Calculations on P-4m2 Ga2AsP(112) [zincblende (110)] on F-43m SiGe(110), fit 2 with r²SCAN+rVV10 (remark: not checked against measurements) yield a valence band discontinuity ΔE_v (positive if higher in Ga2AsP) of -0.48 eV and a conduction band discontinuity ΔE_c (positive if higher in Ga2AsP) of 0.23 eV.
Calculations on the point defect Tb_Bi in BiZn2VO6 (P-1) with r²SCAN with HSE06 band edges yield a ZPL energy for electron capture by the +1 charge state of 3.21 eV, a reorganization energy for electron capture by the q = +1 defect of 0.83 eV, a mean phonon energy of the q → q − 1 electron-capture transition with q = +1 of 44 meV, a Huang–Rhys factor (lower bound) for electron capture in the +1 charge state of 18.9, a configuration-coordinate crossing-point barrier for electron capture by the +1 charge state of 1.71 eV and a photoluminescence peak energy for radiative recombination of a conduction-band electron with the defect in charge state +1 of 2.38 eV.
With r2SCAN, we obtain for Ba2Pd3In4Sn (P-4m2) a lightness in the CIE L*a*b* color space of 82, a CIELAB a* of 1, a colour coordinate b* of 14 and a C* of 14.
Calculations on Sc6ZnP2S3 (C2/m) with r2SCAN yield a reflectance at 450 nm of 31 %, a reflectance at 550 nm of 34 %, a reflectance at 633 nm of 43 % and a reflectance at 650 nm of 44 %.